Computed values

Sr2SbAsH2 in Pm
functional: ωB97X
remark: doubtful: it includes the strain energy of another functional's geometry
E_mix (ref. SrAsH and SrSbH, both P21/m): 21.05 meV per atom